At the r2SCAN level, BaNiSn2Ge (I4mm) shows a ħω_p of 3.87 eV, a vF,rms of 6.23 ×10⁵ m/s, a λ × ρ0 of 21.7 ×10⁻¹⁶ Ω m², a minimum plasma frequency of 3.50 eV, a largest principal value of ωp of 4.04 eV and a product of resistivity and electron mean free path along the most favourable axis of 20.4 ×10⁻¹⁶ Ω m².
At the PET-OMAD-S (machine-learned potential) level, tetragonal CaIrAl4Si2 (P4/mmm) ([100], [001] shear strain component = +1.2%) shows an energy relative to the unstrained structure of 0.427 meV per atom and a tangential stress of 0.649 GPa.